Computed values

DFT (r2SCAN) predicts that SrCuMn2Se4 (space group Cmcm, #63) has a logarithmic volume derivative of the magnetic moment of 0.24 and a B of 58.9 GPa. DFT (r2SCAN) predicts that Ti4MoPd3 (space group P4/mmm, #123) has a logarithmic volume derivative of the magnetic moment of 2.67 and a B of 162 GPa. DFT (r2SCAN) gives PdF3 (space group Pnma) a logarithmic volume derivative of the magnetic moment of -0.03 and a B of 38.6 GPa. DFT (r2SCAN) gives La8Co2N (space group C2/m, #12) a logarithmic volume derivative of the magnetic moment of 2.30 and a B of 22.8 GPa. DFT (r2SCAN) predicts that YCo2Ga (space group Pmma) has a logarithmic volume derivative of the magnetic moment of 0.80 and a B of 95.9 GPa. DFT (r2SCAN) gives CaPdAsO6 (space group P312, #149) a logarithmic volume derivative of the magnetic moment of 0.05 and a B of 108 GPa. DFT (r2SCAN) predicts that BaCa4Zn (space group P4/mmm, #123) has a logarithmic volume derivative of the magnetic moment of -0.07 and a B of 18.2 GPa. DFT (r2SCAN) gives CaLaY2Fe (space group P4/mmm, #123) a logarithmic volume derivative of the magnetic moment of 2.54 and a B of 33.0 GPa. DFT (r2SCAN) gives HfFeCo4 (space group F-43m, #216) a logarithmic volume derivative of the magnetic moment of 0.78 and a B of 187 GPa. DFT (r2SCAN) predicts that Fe2Sb (space group P4/nmm, #129) has a logarithmic volume derivative of the magnetic moment of 0.48 and a B of 92.9 GPa. DFT (r2SCAN) gives Ti3Te (space group P2_1/m, #11) a logarithmic volume derivative of the magnetic moment of 6.18 and a B of 97.5 GPa. DFT (r2SCAN) predicts that MoFeNi6 (space group P4/mmm) has a logarithmic volume derivative of the magnetic moment of 0.72 and a B of 228 GPa. DFT (r2SCAN) predicts that TiMnRh2 (space group Fm-3m) has a logarithmic volume derivative of the magnetic moment of 0.29 and a B of 197 GPa. DFT (r2SCAN) predicts that ScFe4B (space group P6/mmm) has a logarithmic volume derivative of the magnetic moment of 0.79 and a B of 161 GPa. r2SCAN+U gives MnSO3 (space group P21/c) a logarithmic volume derivative of the magnetic moment of 0.04 and a B of 36.3 GPa. DFT (r2SCAN) gives MnPd4 (space group I4/m, #87) a logarithmic volume derivative of the magnetic moment of 0.27 and a B of 165 GPa.